Simulation summary

## YCm4N5 (No. 87)
HSE06 results
calculated single-spin-channel band gap: 2.06 eV

## K2Mn3(AsO4)3 (C2/c)
HSE06 results
calculated single-spin-channel band gap: 4.08 eV

## Ag2CrF6 (No. 136)
HSE06 results
calculated single-spin-channel band gap: 5.46 eV

## Rb5Hg3F12 (No. 189)
HSE06 results
calculated single-spin-channel band gap: 4.73 eV

## LiMn3S4F2 (No. 164)
HSE06 results
calculated single-spin-channel band gap: 2.03 eV

## PbCrO3 (No. 221)
HSE06 results
calculated single-spin-channel band gap: 3.61 eV

## CuCr5Se8 (No. 216)
HSE06 results
calculated single-spin-channel band gap: 2.37 eV

## SrAg3Ni4O12 (No. 204)
HSE06 results
calculated single-spin-channel band gap: 2.55 eV

## RbEu2Cl6 (P-31m)
HSE06 results
calculated single-spin-channel band gap: 7.11 eV

## K2IrTa3O12 (No. 166)
HSE06 results
calculated single-spin-channel band gap: 1.97 eV

## KPu3Br8 (No. 221)
HSE06 results
calculated single-spin-channel band gap: 5.07 eV

## Rb3LiCd2F9 (No. 164)
HSE06 results
calculated single-spin-channel band gap: 6.95 eV